compound & space group & functional & bandgap (r2SCAN, SOC not included) [eV] \\
\hline
ordered CuIn0.5Al0.5Se1.5S0.5 & P1 & DFT-r2SCAN & 0.80 \\
K5AgBr6 & C2/m & DFT-r2SCAN & 3.61 \\
C22H12S & P21 & DFT-r2SCAN & 2.02 \\
BaAl2P2 & P2_1/c & DFT-r2SCAN & 1.30 \\
β-ZnB4O7 & - & DFT-r2SCAN & 6.36 \\
Cu2SiTe3 & Cc & DFT-r2SCAN & 0.41 \\
ordered CaSe0.25S0.75 & P2/c & DFT-r2SCAN & 2.68 \\
Rb2MgSn & Cmcm & DFT-r2SCAN & 0.42 \\